Crystal; Symmetry; Functional; Minimum optical phonon frequency ω_min at the Γ point (imaginary modes negative) [cm^-1]; Coefficient of linear expansion at 300 K averaged over the three principal axes [ppm/K]; Linear thermal expansion coefficient perpendicular to the c axis at 300 K [ppm/K]; Linear thermal expansion coefficient parallel to the c axis at 300 K [ppm/K]; Average Grüneisen parameter at 300 K; Isobaric heat capacity at 300 K [J/(mol K)]
SrAgP (strontium silver phosphide); P6̄m2; DFT-PBEsol; 112.6; 14.89; 12.08; 20.50; 1.583; 73.05